Calculated properties

Q: What does r2SCAN+rVV10 give for CoNbTe5 (space group Cmcm)?
A: The imaginary dielectric function ε_2 (interband only) at 0.5 eV is 34, the imaginary dielectric function ε_2 (interband only) at 0.75 eV is 23, the imaginary dielectric function ε_2 (interband only) at 1 eV is 22, the imaginary dielectric function ε_2 (interband only) at 1.25 eV is 17, the imaginary dielectric function ε_2 (interband only) at 1.5 eV is 14 and the imaginary dielectric function ε_2 (interband only) at 2 eV is 15.

Q: What does DFT (LDA) give for AlAgMgTe3 (space group Cm, No. 8)?
A: The m_e* is 0.11 m₀.

Q: What does WC give for Cu2YbLiP2 (space group P-3m1, No. 164)?
A: The near-Fermi-level density of states (DOS, window half-width ≈ 0.2 eV) is 0.948 states/eV per atom.

Task: estimate the DFT-r2SCAN result for ZrTi2O6 (space group Cm).
Answer: volume per atom 11.6 Å3/atom

Q: What does r2SCAN+rVV10 give for the (001) surface of Ba3Bi2Se6 (space group C2/m) (ending in half a plane of Se over Bi, from the bulk band edges)?
A: The E_vac − E_VBM is 5.31 eV.

Task: estimate the r2SCAN+SOC result for conduction electrons in ZnHgSe2 (space group Pna2_1, No. 33) (remark: The undoped crystal's own electrons and holes change the coefficient by 10 μV/K or more up to 10¹⁸ per cm³ at 900 K, and the second set's often at heavier doping and lower temperature too. Those values hang on the gap, and on giving electrons and holes the same relaxation time. r2SCAN usually makes a gap too narrow. HSE06 gives these bands a gap of 0.97 eV).
Answer: maximum power factor divided by relaxation time at 600 K 2.5 ×10¹⁰ W/(m K² s) and maximum power factor divided by relaxation time at 900 K 4.6 ×10¹⁰ W/(m K² s)

Task: estimate the DFT-r2SCAN result for Co2SrGeP (space group I4mm, No. 107).
Answer: incompressibility 86 GPa

Task: estimate the AM05 result for Ag3Cu3Ti2 (space group Pmm2, No. 25) ((1+1) SL) (remark: doubtful: it includes the strain energy of another functional's geometry).
Answer: ΔE_f 0.04 eV atom⁻¹